When InGaS₃ (Cm) is calculated with MACE-MPA-0 (machine-learned potential), the volume of the unit cell is 253.7 Å³ and the number of atoms in the cell is 10.